At the MACE-MPA-0 (machine-learned potential) level, Cs6B2SO5 (space group Pm) shows an energy of formation of -1.84 eV per atom.
According to r2SCAN, Ba2BeAl2Si3O12 (space group R3) has an energy of formation of -3.18 eV per atom.
According to r2SCAN, Be3N2 (space group Pn-3m) (no spin) has an energy of formation of -0.92 eV per atom. When Be3N2 (α, Ia-3) is measured, the formation enthalpy is -140.9 kcal/mol (298 K).
At the r2SCAN level, KU3O9 (space group P6/mmm) shows an energy of formation of -3.22 eV per atom.
At the r2SCAN level, Na2BaOS (space group Cmcm) shows an energy of formation of -1.81 eV per atom.
At the r2SCAN level, Zn2HfO4 (space group Cc) shows an energy of formation of -2.51 eV per atom.
According to r2SCAN, K3Cu2GeP3 (space group Cmcm) has an energy of formation of -0.44 eV per atom.
At the r2SCAN level, Ga5AlAs6 (space group P31m) shows an energy of formation of -0.48 eV per atom.